Calculated properties

Q: What does r2SCAN shifted to the HSE06 gap give for SrAmO4 (Pbcm)?
A: The calculated absorption onset energy minus bandgap is 0.20 eV, the direct absorption onset at α = 10 μm⁻¹ is 2.05 eV, the direct absorption coefficient at 589 nm is 13 per μm and the ideal PCE at 0.5 μm absorber thickness (direct transitions only) is 22.7 %.

Q: What does r2SCAN+rVV10 shifted to the HSE06 gap give for CuGa₂LiTe₄ (I4̄, no. 82)?
A: The calculated absorption onset energy minus bandgap is 0.13 eV, the direct absorption onset at α = 10 μm⁻¹ is 2.46 eV, the direct absorption coefficient at 589 nm is 3.1 per μm and the ideal PCE at 0.5 μm absorber thickness (direct transitions only) is 22.6 %.

Task: estimate the r2SCAN shifted to the HSE06 gap result for ErCoH6 (R-3m) (remark: 4f levels left out).
Answer: calculated absorption onset energy minus bandgap 1.12 eV, direct absorption onset at α = 10 μm⁻¹ 3.75 eV, direct absorption coefficient at 589 nm 0.00 per μm and ideal PCE at 0.5 μm absorber thickness (direct transitions only) 0.9 %

Task: estimate the r2SCAN shifted to the HSE06 gap result for AsIn₃Na₄S₈ (R3̄m, no. 166).
Answer: calculated absorption onset energy minus bandgap 0.59 eV, direct absorption onset at α = 10 μm⁻¹ 2.95 eV, direct absorption coefficient at 589 nm 0.00 per μm and ideal PCE at 0.5 μm absorber thickness (direct transitions only) 5.7 %

Q: What does r2SCAN shifted to the HSE06 gap give for ordered MgHf₀.₅Zr₀.₅N₂ (P2/m, no. 10)?
A: The calculated absorption onset energy minus bandgap is 1.09 eV, the direct absorption onset at α = 10 μm⁻¹ is 3.27 eV, the direct absorption coefficient at 589 nm is 0.00 per μm and the ideal PCE at 0.5 μm absorber thickness (direct transitions only) is 2.4 %.

Q: What does r2SCAN+rVV10 shifted to the HSE06 gap give for Se₃Sn₂Sr (Pmc2₁, no. 26)?
A: The calculated absorption onset energy minus bandgap is 0.50 eV, the direct absorption onset at α = 10 μm⁻¹ is 1.84 eV, the direct absorption coefficient at 589 nm is 21 per μm and the ideal PCE at 0.5 μm absorber thickness (direct transitions only) is 17.2 %.

Q: What does r2SCAN shifted to the HSE06 gap give for Li2Cu2IrO6 (C2/m)?
A: The calculated absorption onset energy minus bandgap is 0.16 eV, the direct absorption onset at α = 10 μm⁻¹ is 1.82 eV, the direct absorption coefficient at 589 nm is 56 per μm and the ideal PCE at 0.5 μm absorber thickness (direct transitions only) is 24.3 %.

Q: What does r2SCAN shifted to the HSE06 gap give for FeN₃NaU (P2₁/m, no. 11)?
A: The calculated absorption onset energy minus bandgap is 0.08 eV, the direct absorption onset at α = 10 μm⁻¹ is 2.56 eV, the direct absorption coefficient at 589 nm is 0.00 per μm and the ideal PCE at 0.5 μm absorber thickness (direct transitions only) is 14.5 %.

Task: estimate the r2SCAN+U+rVV10 shifted to the HSE06 gap result for Cu₂FeI₄ (I4̄2m, no. 121).
Answer: calculated absorption onset energy minus bandgap 0.05 eV, direct absorption onset at α = 10 μm⁻¹ 2.86 eV, direct absorption coefficient at 589 nm 0.00 per μm and ideal PCE at 0.5 μm absorber thickness (direct transitions only) 11.4 %

Task: estimate the r2SCAN shifted to the HSE06 gap result for Ir₄O₁₅Sr₇ (P2₁, no. 4).
Answer: calculated absorption onset energy minus bandgap 0.09 eV, direct absorption coefficient at 589 nm 7.8 per μm and ideal PCE at 0.5 μm absorber thickness (direct transitions only) 30.2 %

Q: What does r2SCAN shifted to the HSE06 gap+SOC give for BaCaTe2 (I41/amd)?
A: The calculated absorption onset energy minus bandgap is 0.52 eV, the direct absorption onset at α = 10 μm⁻¹ is 3.08 eV, the direct absorption coefficient at 589 nm is 0.00 per μm and the ideal PCE at 0.5 μm absorber thickness (direct transitions only) is 9.2 %.

Q: What does r2SCAN+rVV10 shifted to the HSE06 gap give for Br₃SmY (C2/m, no. 12) (remark: 4f levels left out)?
A: The calculated absorption onset energy minus bandgap is 0.17 eV, the direct absorption onset at α = 10 μm⁻¹ is 1.39 eV, the direct absorption coefficient at 589 nm is 20 per μm and the ideal PCE at 0.5 μm absorber thickness (direct transitions only) is 27.7 %.

Q: What does r2SCAN shifted to the HSE06 gap give for Mg₃N₆Ti₂V (P1̄, no. 2)?
A: The calculated absorption onset energy minus bandgap is 0.07 eV, the direct absorption onset at α = 10 μm⁻¹ is 1.46 eV, the direct absorption coefficient at 589 nm is 8.4 per μm and the ideal PCE at 0.5 μm absorber thickness (direct transitions only) is 30.7 %.

Task: estimate the r2SCAN shifted to the HSE06 gap+SOC result for Cs₂HgPb (Cmcm, no. 63).
Answer: calculated absorption onset energy minus bandgap 0.09 eV, direct absorption onset at α = 10 μm⁻¹ 1.31 eV, direct absorption coefficient at 589 nm 57 per μm and ideal PCE at 0.5 μm absorber thickness (direct transitions only) 23.8 %

Task: estimate the r2SCAN shifted to the HSE06 gap result for RuMo2Se4 (P-1).
Answer: calculated absorption onset energy minus bandgap 0.01 eV, direct absorption onset at α = 10 μm⁻¹ 1.48 eV, direct absorption coefficient at 589 nm 24 per μm and ideal PCE at 0.5 μm absorber thickness (direct transitions only) 31.8 %

Q: What does r2SCAN+U shifted to the HSE06 gap give for MgMn₆O₂₄P₆ (P1, no. 1)?
A: The calculated absorption onset energy minus bandgap is 0.01 eV, the direct absorption onset at α = 10 μm⁻¹ is 1.94 eV, the direct absorption coefficient at 589 nm is 9.0 per μm and the ideal PCE at 0.5 μm absorber thickness (direct transitions only) is 21.6 %.

Task: estimate the r2SCAN shifted to the HSE06 gap result for K₂O₄PbSr (P2/m, no. 10).
Answer: calculated absorption onset energy minus bandgap 0.24 eV, direct absorption onset at α = 10 μm⁻¹ 3.49 eV, direct absorption coefficient at 589 nm 0.00 per μm and ideal PCE at 0.5 μm absorber thickness (direct transitions only) 9.2 %

Task: estimate the r2SCAN+rVV10 shifted to the HSE06 gap result for In₂STe₂ (C2/m, no. 12).
Answer: calculated absorption onset energy minus bandgap 0.31 eV, direct absorption onset at α = 10 μm⁻¹ 2.83 eV, direct absorption coefficient at 589 nm 0.50 per μm and ideal PCE at 0.5 μm absorber thickness (direct transitions only) 16.3 %

Q: What does r2SCAN+rVV10 shifted to the HSE06 gap give for K₂LaSbTe₄ (P2/m, no. 10)?
A: The calculated absorption onset energy minus bandgap is 0.34 eV, the direct absorption onset at α = 10 μm⁻¹ is 2.31 eV, the direct absorption coefficient at 589 nm is 1.6 per μm and the ideal PCE at 0.5 μm absorber thickness (direct transitions only) is 18.8 %.

Task: estimate the r2SCAN shifted to the HSE06 gap result for Ac₃AlCu₂O₉ (P3̄m1, no. 164).
Answer: calculated absorption onset energy minus bandgap 0.24 eV, direct absorption onset at α = 10 μm⁻¹ 2.29 eV, direct absorption coefficient at 589 nm 2.2 per μm and ideal PCE at 0.5 μm absorber thickness (direct transitions only) 18.6 %

Task: estimate the r2SCAN shifted to the HSE06 gap result for AgBi₂O₄ (P4/ncc, no. 130).
Answer: calculated absorption onset energy minus bandgap 0.18 eV, direct absorption onset at α = 10 μm⁻¹ 1.99 eV, direct absorption coefficient at 589 nm 62 per μm and ideal PCE at 0.5 μm absorber thickness (direct transitions only) 15.6 %

Q: What does r2SCAN shifted to the HSE06 gap give for K₂N₄NpPa (P2/m, no. 10)?
A: The calculated absorption onset energy minus bandgap is 0.39 eV, the direct absorption onset at α = 10 μm⁻¹ is 2.48 eV, the direct absorption coefficient at 589 nm is 0.00 per μm and the ideal PCE at 0.5 μm absorber thickness (direct transitions only) is 10.7 %.

Task: estimate the r2SCAN+rVV10 shifted to the HSE06 gap result for S₂SbSr₄ (Cmcm, no. 63).
Answer: calculated absorption onset energy minus bandgap 0.24 eV, direct absorption onset at α = 10 μm⁻¹ 1.34 eV, direct absorption coefficient at 589 nm 9.2 per μm and ideal PCE at 0.5 μm absorber thickness (direct transitions only) 19.0 %

Q: What does r2SCAN+rVV10 shifted to the HSE06 gap give for Rb3Bi2UTe6 (C2/m)?
A: The calculated absorption onset energy minus bandgap is 0.23 eV, the direct absorption coefficient at 589 nm is 4.9 per μm and the ideal PCE at 0.5 μm absorber thickness (direct transitions only) is 24.0 %.